Calculated properties

Task: estimate the r2SCAN+rVV10 and r2SCAN result for AlAgTeS (No. 9).
Answer: position of the strongest infrared absorption band 429 cm⁻¹, highest infrared intensity among the vibrational modes 398 km/mol, sum of infrared (IR) band intensities 1301 km/mol and ωLO,max 466 cm⁻¹

Task: estimate the r2SCAN result for MgSO4·H2O (No. 15).
Answer: position of the strongest infrared absorption band 3308 cm⁻¹, highest infrared intensity among the vibrational modes 2419 km/mol, sum of infrared (IR) band intensities 7499 km/mol and ωLO,max 3393 cm⁻¹

Q: What does r2SCAN give for AgBa2O2F (No. 166)?
A: The position of the strongest infrared absorption band is 303 cm⁻¹, the highest infrared intensity among the vibrational modes is 1073 km/mol, the sum of infrared (IR) band intensities is 2260 km/mol and the ωLO,max is 585 cm⁻¹.

Q: What does r2SCAN+U and HSE06 give for MnZn2CaF8 (No. 82)?
A: The position of the strongest infrared absorption band is 411 cm⁻¹, the highest infrared intensity among the vibrational modes is 844 km/mol, the sum of infrared (IR) band intensities is 2863 km/mol and the ωLO,max is 523 cm⁻¹.

Task: estimate the r2SCAN+rVV10 and r2SCAN result for GaInCu2Te4 (No. 82).
Answer: position of the strongest infrared absorption band 199 cm⁻¹, highest infrared intensity among the vibrational modes 283 km/mol, sum of infrared (IR) band intensities 820 km/mol and ωLO,max 207 cm⁻¹

Task: estimate the r2SCAN result for CdCu2SiSe4 (No. 31).
Answer: position of the strongest infrared absorption band 384 cm⁻¹, highest infrared intensity among the vibrational modes 342 km/mol, sum of infrared (IR) band intensities 1370 km/mol and ωLO,max 423 cm⁻¹

Q: What does r2SCAN+rVV10 and HSE06 give for TcH3C2O2Cl2 (No. 2)?
A: The position of the strongest infrared absorption band is 1451 cm⁻¹, the highest infrared intensity among the vibrational modes is 389 km/mol, the sum of infrared (IR) band intensities is 2323 km/mol and the ωLO,max is 3158 cm⁻¹.

Q: What does r2SCAN give for GaAg2BSe4 (No. 82)?
A: The position of the strongest infrared absorption band is 536 cm⁻¹, the highest infrared intensity among the vibrational modes is 850 km/mol, the sum of infrared (IR) band intensities is 1829 km/mol and the ωLO,max is 550 cm⁻¹.

Task: estimate the r2SCAN+rVV10 and r2SCAN result for CuAu-type GaInAs2.
Answer: position of the strongest infrared absorption band 243 cm⁻¹, highest infrared intensity among the vibrational modes 437 km/mol, sum of infrared (IR) band intensities 832 km/mol and ωLO,max 265 cm⁻¹
In the lab, Ga0.5In0.5As (alloy, F-43m) shows a zone-centre LO phonon of 28.9 meV, or 233 cm⁻¹ (film, 300 K, InAs-like mode, infrared reflection).

Q: What does r2SCAN+U and HSE06 give for Mn3Zn2O8 (No. 12)?
A: The position of the strongest infrared absorption band is 465 cm⁻¹, the highest infrared intensity among the vibrational modes is 2515 km/mol, the sum of infrared (IR) band intensities is 11324 km/mol and the ωLO,max is 749 cm⁻¹.

Task: estimate the r2SCAN+rVV10 and r2SCAN result for YbI2 (No. 164).
Answer: position of the strongest infrared absorption band 98 cm⁻¹, highest infrared intensity among the vibrational modes 115 km/mol, sum of infrared (IR) band intensities 135 km/mol and ωLO,max 134 cm⁻¹

Task: estimate the r2SCAN result for BaZnF4 (Pnma).
Answer: position of the strongest infrared absorption band 152 cm⁻¹, highest infrared intensity among the vibrational modes 250 km/mol, sum of infrared (IR) band intensities 1333 km/mol and ωLO,max 516 cm⁻¹

Task: estimate the r2SCAN+rVV10 and HSE06 result for C16H14FeN6S4 (No. 2).
Answer: position of the strongest infrared absorption band 3331 cm⁻¹, highest infrared intensity among the vibrational modes 3337 km/mol, sum of infrared (IR) band intensities 12269 km/mol and ωLO,max 3347 cm⁻¹

Q: What does r2SCAN+rVV10 and r2SCAN give for Sn2SeS3 (No. 8)?
A: The position of the strongest infrared absorption band is 201 cm⁻¹, the highest infrared intensity among the vibrational modes is 881 km/mol, the sum of infrared (IR) band intensities is 2233 km/mol and the ωLO,max is 343 cm⁻¹.

Task: estimate the r2SCAN+U and HSE06 result for NiBa2TeO6 (No. 166).
Answer: position of the strongest infrared absorption band 611 cm⁻¹, highest infrared intensity among the vibrational modes 908 km/mol, sum of infrared (IR) band intensities 6361 km/mol and ωLO,max 752 cm⁻¹

Q: What does r2SCAN give for GaI3O9 (No. 173)?
A: The position of the strongest infrared absorption band is 694 cm⁻¹, the highest infrared intensity among the vibrational modes is 2391 km/mol, the sum of infrared (IR) band intensities is 7778 km/mol and the ωLO,max is 843 cm⁻¹.

Q: What does r2SCAN give for NaTmS2O8 (No. 11)?
A: The position of the strongest infrared absorption band is 1092 cm⁻¹, the highest infrared intensity among the vibrational modes is 1483 km/mol, the sum of infrared (IR) band intensities is 7124 km/mol and the ωLO,max is 1315 cm⁻¹.

Q: What does r2SCAN give for CuLiO2 (No. 12)?
A: The position of the strongest infrared absorption band is 600 cm⁻¹, the highest infrared intensity among the vibrational modes is 1191 km/mol, the sum of infrared (IR) band intensities is 2355 km/mol and the ωLO,max is 727 cm⁻¹.

Q: What does r2SCAN give for WMgSrBaO6 (No. 216)?
A: The position of the strongest infrared absorption band is 294 cm⁻¹, the highest infrared intensity among the vibrational modes is 5444 km/mol, the sum of infrared (IR) band intensities is 9549 km/mol and the ωLO,max is 740 cm⁻¹.

Task: estimate the r2SCAN+rVV10 and r2SCAN result for Te2O3F2 (No. 2).
Answer: position of the strongest infrared absorption band 365 cm⁻¹, highest infrared intensity among the vibrational modes 888 km/mol, sum of infrared (IR) band intensities 4923 km/mol and ωLO,max 797 cm⁻¹

Q: What does r2SCAN+rVV10 and r2SCAN give for Cd3HgSe4 (No. 31)?
A: The position of the strongest infrared absorption band is 156 cm⁻¹, the highest infrared intensity among the vibrational modes is 412 km/mol, the sum of infrared (IR) band intensities is 1325 km/mol and the ωLO,max is 201 cm⁻¹.

Task: estimate the r2SCAN result for LaScB2O6 (No. 148).
Answer: position of the strongest infrared absorption band 1223 cm⁻¹, highest infrared intensity among the vibrational modes 5884 km/mol, sum of infrared (IR) band intensities 10257 km/mol and ωLO,max 1372 cm⁻¹

Q: What does r2SCAN+U and HSE06 give for Co2VO3(PO4) (Cm)?
A: The position of the strongest infrared absorption band is 801 cm⁻¹, the highest infrared intensity among the vibrational modes is 1755 km/mol, the sum of infrared (IR) band intensities is 11180 km/mol and the ωLO,max is 1155 cm⁻¹.

Task: estimate the r2SCAN result for LiBO2 (No. 14).
Answer: position of the strongest infrared absorption band 1143 cm⁻¹, highest infrared intensity among the vibrational modes 1029 km/mol, sum of infrared (IR) band intensities 3067 km/mol and ωLO,max 1604 cm⁻¹

Task: estimate the r2SCAN result for V2HfBaO8 (No. 164).
Answer: position of the strongest infrared absorption band 746 cm⁻¹, highest infrared intensity among the vibrational modes 9479 km/mol, sum of infrared (IR) band intensities 14740 km/mol and ωLO,max 988 cm⁻¹

Task: estimate the r2SCAN+rVV10 and PBEsol+U result for CrSbS4 (No. 12).
Answer: position of the strongest infrared absorption band 280 cm⁻¹, highest infrared intensity among the vibrational modes 437 km/mol, sum of infrared (IR) band intensities 1735 km/mol and ωLO,max 381 cm⁻¹

Q: What does r2SCAN give for Al2CuAgSe4 (No. 121)?
A: The position of the strongest infrared absorption band is 315 cm⁻¹, the highest infrared intensity among the vibrational modes is 1386 km/mol, the sum of infrared (IR) band intensities is 1977 km/mol and the ωLO,max is 407 cm⁻¹.

Q: What does PBEsol+U give for Mn3B2O6 (No. 58)?
A: The position of the strongest infrared absorption band is 1237 cm⁻¹, the highest infrared intensity among the vibrational modes is 2525 km/mol, the sum of infrared (IR) band intensities is 8061 km/mol and the ωLO,max is 1359 cm⁻¹.

Q: What does r2SCAN+rVV10 and r2SCAN give for VAgRb2S4 (No. 70)?
A: The position of the strongest infrared absorption band is 450 cm⁻¹, the highest infrared intensity among the vibrational modes is 576 km/mol, the sum of infrared (IR) band intensities is 1368 km/mol and the ωLO,max is 480 cm⁻¹.

Q: What does r2SCAN+U and HSE06 give for Nd2NiO4 (Cmce)?
A: The position of the strongest infrared absorption band is 269 cm⁻¹, the highest infrared intensity among the vibrational modes is 1620 km/mol, the sum of infrared (IR) band intensities is 5373 km/mol and the ωLO,max is 706 cm⁻¹.

Q: What does r2SCAN give for BeZnGe2N4 (No. 82)?
A: The position of the strongest infrared absorption band is 615 cm⁻¹, the highest infrared intensity among the vibrational modes is 3027 km/mol, the sum of infrared (IR) band intensities is 7472 km/mol and the ωLO,max is 863 cm⁻¹.

Task: estimate the r2SCAN result for Ta2Sr3O8 (No. 15).
Answer: position of the strongest infrared absorption band 286 cm⁻¹, highest infrared intensity among the vibrational modes 1287 km/mol, sum of infrared (IR) band intensities 9470 km/mol and ωLO,max 778 cm⁻¹